## FeW5Nb6 [Immm, #71]
r²SCAN results
N_4d(EF) of Nb in states/(eV·Nb atom): 0.38
N_5d(EF) of W in states/(eV·W atom): 0.47
N_3d(EF) of Fe in states/(eV·Fe atom): 0.71

## Zn3HgSe2Te2 [R3m, #160]
HSE06 results
formation energy per atom: -0.6 eV per atom

## SrPdP2O8 [P-3, #147]
r²SCAN results
energy separation ΔE to the next valence band: 0.12 eV

## IrNa3O4 [Cmmm, #65], at a temperature of 600 K
r²SCAN results
grain-interior phonon thermal conductivity parallel to a at 100 nm grain size: 1.8 W/(m·K)
phonon thermal conductivity in the b direction inside one 100 nm grain: 1.9 W/(m·K)
lattice thermal conductivity κL of an individual 100 nm crystallite along the c axis: 5.7 W/(m·K)